Computed values

* LiPd2Be15 [P3m1], (01-11) surface: r2SCAN meta-GGA surface energy 2.1 J/m2
* Ba1 Mn1 P2 S8 (10-10) surface [P-3], 10.0-Å-thick slab: r2SCAN meta-GGA surface energy 0.4 J/m2
* B2 Co2 Y1 (105) surface [I4/mmm], non-spin-polarized: r2SCAN meta-GGA surface energy 2.3 J/m2
* Au1 Fe1 Pd3 (001) surface [C2/c], 6.7-Å-thick slab: HSE06 hybrid DFT (remark: doubtful: it includes the strain energy of another functional's geometry) surface energy 1.2 J/m2
* Ru3 Tc1 (010) surface [Pmmn]: r2SCAN meta-GGA surface energy 2.8 J/m2
* Pb4 S4 Sn1 Te1 (10-17) surface [R3m]: r2SCAN+rVV10 surface energy 0.4 J/m2
* Ni5Pt3 [Cmmm], (111) surface: r2SCAN meta-GGA surface energy 2.0 J/m2
* Ca2 Ho1 Zn3 (111) surface [P4/mmm]: r2SCAN meta-GGA surface energy 0.9 J/m2